According to r²SCAN, BaCO₃ [C2/m] has a unit cell volume of 313.8 Å³ and a number of atoms in the cell of 20. At the r²SCAN level, InGe₅N₇ [F-43m] shows a unit cell volume (52 atoms) of 608.9 Å³. At the PBEsol level, CuRbCl₃ [I4/mmm] shows a unit cell volume (20 atoms) of 464.9 Å³. At the r2SCAN+U level, MnCl₂ [I-42d] shows a cell volume V (Z = 4) of 338.9 Å³. According to PBE+U, Hf₂Cu₂MnF₁₄ [P1] has a volume of the conventional unit cell of 262.2 Å³ and a number of formula units Z of 1. At the PET-MAD-S 1.6 (machine-learned potential) level, WFr₂Br₆ [Fm-3m] shows a cell volume V (36 atoms) of 1255 Å³. According to PBE, OsMnTi₂ [Fm-3m] has a volume of the conventional unit cell of 226.3 Å³ and a number of formula units Z of 4. At the PBE level, stannite SnMnCu₂Se₄ shows a unit cell volume of 387.2 Å³, a number of atoms in the cell of 16 and a volume per atom of 24.20 Å³.